Calculations on the point defect Vac(O) in BaSr2O3 in Immm (site 2d at 0.5 0 0.5) with r2SCAN with HSE06 band edges (remark: further charges may be stable) yield a transition level above valence band (+2/+1) of 2.11 eV and a transition level below conduction band (+2/+1) of 1.81 eV. With r2SCAN with HSE06 band edges, we obtain for the point defect Mg(Cu) in stannite-type Cu2ZnSnSe4 a transition level above valence band (+1/0) of 0.60 eV and a transition level below conduction band (+1/0) of 0.01 eV. Calculations on Ge on B's site in CaB4O7 in Pmn21 (site 4b at 0.12 0.67 0.49) with HSE06 hybrid DFT yield a transition level above valence band (+1/-1) of 4.74 eV, a transition level below conduction band (+1/-1) of 3.85 eV, a transition level above valence band (-1/-3) of 7.09 eV and a transition level below conduction band (-1/-3) of 1.50 eV. With PBE0, we obtain for the (Mg(Al)–Si(Al)) defect complex in alpha-Al2O3 a transition level above valence band (+1/0) of 0.73 eV and a transition level above valence band (0/-2) of 7.74 eV. Calculations on the point defect Sb(Cu) in chalcostibite CuSbS2 with HSE06 hybrid DFT (remark: further charges may be stable) yield a transition level above valence band (+2/0) of 0.84 eV and a transition level below conduction band (+2/0) of 0.77 eV. Calculations on the point defect Vac(Ba) in BaAg2SnSe4 in I222 with r2SCAN+rVV10 with HSE06 band edges yield a transition level above valence band (0/-1) of 0.03 eV, a transition level below conduction band (0/-1) of 0.83 eV, a transition level above valence band (-1/-2) of 0.13 eV and a transition level below conduction band (-1/-2) of 0.74 eV. With HSE06 hybrid DFT, we obtain for the (Lu(Hf)–Vac(O)) defect complex in monoclinic HfO2 a transition level above valence band (+1/0) of 3.90 eV, a transition level below conduction band (+1/0) of 1.78 eV, a transition level above valence band (0/-1) of 4.51 eV, a transition level below conduction band (0/-1) of 1.17 eV, a transition level above valence band (-1/-2) of 5.59 eV and a transition level below conduction band (-1/-2) of 0.09 eV. Calculations on the point defect Vac(H) in (H3O)LiSO4 in Pna2_1 (site 4a at 0.01 0.18 0.48) with r2SCAN with HSE06 band edges (remark: further charges may be stable) yield a transition level above valence band (0/-1) of 2.40 eV and a transition level below conduction band (0/-1) of 5.29 eV. Calculations on the point defect Ce(V) in V2O5 in Pnma (site 4c at 0.07 0.25 0.11) with HSE06 hybrid DFT yield a transition level above valence band (+1/0) of 1.72 eV, a transition level below conduction band (+1/0) of 1.84 eV, a transition level above valence band (0/-1) of 1.81 eV and a transition level below conduction band (0/-1) of 1.75 eV. Calculations on the point defect Sb(Zn) in Ba2ZnSb2 in Ibam with r2SCAN+rVV10 with HSE06 band edges (remark: further charges may be stable) yield a transition level above valence band (+1/-1) of 0.24 eV and a transition level below conduction band (+1/-1) of 0.56 eV. With r2SCAN with HSE06 band edges, we obtain for the point defect Li(Zn) in CuZn2AlS4 in I-42m (remark: further charges may be stable) a transition level above valence band (0/-1) of 0.55 eV and a transition level below conduction band (0/-1) of 2.54 eV. With HSE06 hybrid DFT, we obtain for the point defect Sr(Zr) in SrZr(PO4)2 in P-1 (remark: further charges may be stable) a transition level above valence band (-1/-2) of 1.34 eV and a transition level below conduction band (-1/-2) of 4.75 eV. Calculations on the point defect Sn(Sb) in rhombohedral Sb2Te3 in R-3m with HSE06 hybrid DFT yield a transition level above valence band (0/-1) of 0.00 eV and a transition level below conduction band (0/-1) of 0.45 eV. With r2SCAN with HSE06 band edges, we obtain for the point defect C(O) in CaP2O6 in Cc (site 4a at 0.11 0.1 0.54) a transition level above valence band (-1/-2) of 5.12 eV and a transition level below conduction band (-1/-2) of 2.57 eV. Calculations on interstitial H in IrSiS in P21/c with DD-RSH-CAM (remark: further charges may be stable) yield a transition level above valence band (+1/-1) of 1.11 eV and a transition level below conduction band (+1/-1) of 0.51 eV. Calculations on the point defect Ge(N) in Ge3N4 in P31c (site 6c at 0.0 0.68 0.04) with r2SCAN with HSE06 band edges (remark: further charges may be stable) yield a transition level above valence band (+3/+1) of 1.54 eV, a transition level below conduction band (+3/+1) of 2.25 eV, a transition level above valence band (+1/-1) of 2.11 eV and a transition level below conduction band (+1/-1) of 1.68 eV. With HSE06 hybrid DFT, we obtain for the point defect H(i) in CaGa2Se4 in Fddd a transition level above valence band (+1/-1) of 1.92 eV and a transition level below conduction band (+1/-1) of 1.11 eV. With r2SCAN with HSE06 band edges, we obtain for the point defect Ga(Ge) in ordered Ge0.1875Si0.8125 in P1 (site 1a at 0.5 0.82 0.06) a transition level above valence band (0/-1) of 0.03 eV and a transition level below conduction band (0/-1) of 1.07 eV. Calculations on the point defect Ga(As) in zinc-blende GaAs in F-43m with HSE06 hybrid DFT yield a transition level above valence band (+1/0) of 0.20 eV, a transition level below conduction band (+1/0) of 1.15 eV, a transition level above valence band (0/-1) of 0.44 eV, a transition level below conduction band (0/-1) of 0.91 eV, a transition level above valence band (-1/-2) of 0.71 eV and a transition level below conduction band (-1/-2) of 0.63 eV. With DD-RSH-CAM, we obtain for Li on Ca's site in Ca4LaO(BO3)3 in Cm (site 4b at 0.13 0.32 0.34) (remark: further charges may be stable) a transition level above valence band (0/-1) of 2.19 eV and a transition level below conduction band (0/-1) of 5.86 eV. With HSE06 hybrid DFT, we obtain for interstitial O in Pr5Si2O8(SeO3)3F in P-1 (remark: further charges may be stable; 4f levels left out) a transition level above valence band (0/-2) of 3.14 eV and a transition level below conduction band (0/-2) of 2.44 eV. With r2SCAN with HSE06 band edges, we obtain for Li on Zn's site in CdZn4S5 in P3m1 (site 1b at 1/3 2/3 0.1) (remark: further charges may be stable) a transition level above valence band (0/-1) of 0.17 eV and a transition level below conduction band (0/-1) of 2.39 eV. With r2SCAN+rVV10 with HSE06 band edges, we obtain for Sn vacancy in Cu2MgSnTe4 in I-42m a transition level above valence band (+2/+1) of 0.32 eV, a transition level below conduction band (+2/+1) of 0.61 eV, a transition level above valence band (-2/-3) of 0.78 eV and a transition level below conduction band (-2/-3) of 0.15 eV. With r2SCAN+rVV10 with HSE06 band edges, we obtain for the point defect As(Se) in TeSe in P1 (site 1a at 0.73 0.77 0.84) (remark: further charges may be stable) a transition level above valence band (+1/-1) of 0.07 eV and a transition level below conduction band (+1/-1) of 0.94 eV. Calculations on the point defect Co(In) in wolframite-type InVO4 with HSE06 hybrid DFT (remark: further charges may be stable) yield a transition level above valence band (+3/+2) of 0.19 eV, a transition level below conduction band (+3/+2) of 2.85 eV, a transition level above valence band (+2/+1) of 0.47 eV, a transition level below conduction band (+2/+1) of 2.56 eV, a transition level above valence band (+1/0) of 0.59 eV and a transition level below conduction band (+1/0) of 2.44 eV. With r2SCAN with HSE06 band edges, we obtain for the point defect Se(P) in PtSi3P2 in P1 (site 1a at 0.44 0.68 0.33) (remark: further charges may be stable) a transition level above valence band (+1/0) of 1.01 eV and a transition level below conduction band (+1/0) of 0.01 eV. Calculations on the point defect H(i) in Ba2MgGa2P4 in C2/m with r2SCAN with HSE06 band edges (remark: further charges may be stable) yield a transition level above valence band (+1/-1) of 0.89 eV and a transition level below conduction band (+1/-1) of 0.03 eV. With PBE0, we obtain for the (Ta(Hf)–Vac(Hf)) defect complex in ordered Hf0.5Zr0.5O2 in Pc (an ordered alloy) (remark: the host may rearrange around Ta_Hf–v_Hf(0)) a transition level above valence band (0/-1) of 2.13 eV. With DD-RSH-CAM, we obtain for the point defect Vac(S) in In2S3 in R-3c a transition level above valence band (+2/+1) of 1.55 eV, a transition level below conduction band (+2/+1) of 0.02 eV, a transition level above valence band (+1/0) of 1.57 eV and a transition level below conduction band (+1/0) of 0.00 eV. With HSE06 hybrid DFT, we obtain for As on Ge's site in GeO in Pca21 a transition level above valence band (+1/-1) of 1.62 eV, a transition level below conduction band (+1/-1) of 1.09 eV, a transition level above valence band (-1/-3) of 1.67 eV and a transition level below conduction band (-1/-3) of 1.04 eV. With r2SCAN+rVV10 with HSE06 band edges, we obtain for the point defect H(i) in ordered W0.5Mo0.5S2 in P-6m2 (remark: further charges may be stable) a transition level above valence band (+1/0) of 0.90 eV and a transition level below conduction band (+1/0) of 0.47 eV. With DD-RSH-CAM, we obtain for Li on Hg's site in HgCd3Se4 in P-43m (remark: further charges may be stable) a transition level above valence band (+1/-1) of 0.22 eV and a transition level below conduction band (+1/-1) of 1.22 eV.